We ran rev-vdW-DF2 on GaAlBN$_{3}$ (space group Cm) and found that its cell volume is 299.6 Å³ and its number of atoms in the cell is 24. We ran DFT (r2SCAN) on Zr5ScVTe2 (space group Amm2) and found that its cell volume (Z = 2) is 391.5 Å³. We ran GFN1-xTB (tight binding) on Ga4AlAs5 (space group I-4) and found that its cell volume is 470.8 Å³, its number of formula units Z is 2 and its volume per atom is 23.54 Å³. We ran PET-OMAD-S (machine-learned potential) on rock salt LaSb and found that its cell volume (Z = 4) is 273.1 Å³. We ran PET-OMat-S (machine-learned potential) on CoNi$_{2}$Cu (space group R3m) and found that its cell volume (hexagonal axes, 12 atoms) is 132.2 Å³. We ran r2SCAN+rVV10 on Bi2ZnTiO6 (space group I4mm) and found that its cell volume is 262.2 Å³ and its number of formula units Z is 2. We ran DFT (PBEsol) on BaCuS$_{2}$ (space group P4/mmm) and found that its cell volume (Z = 1) is 92.87 Å³. When AgCu2Sb (space group P3m1) is calculated with MACE-MPA-0 (machine-learned potential), the cell volume is 213.1 Å³, the number of formula units Z is 3 and the volume per atom is 17.76 Å³. We ran DFT (PBEsol) on vacancy-ordered double perovskite Cs$_{2}$SnI$_{6}$ and found that its cell volume (36 atoms) is 1543 Å³. When HgInGaTe$_{4}$ (space group Aem2) is calculated with PET-MAD-S 1.6+D3(BJ) (machine-learned potential), the cell volume is 929.7 Å³, the number of atoms in the cell is 28 and the volume per atom is 33.20 Å³. When AuPd (space group I4$_{1}$/amd) is calculated with WC, the cell volume (Z = 4) is 127.6 Å³. We ran DFT (r2SCAN) on AlB$_{2}$N$_{3}$ (space group Cm) and found that its cell volume (Z = 2) is 103.6 Å³.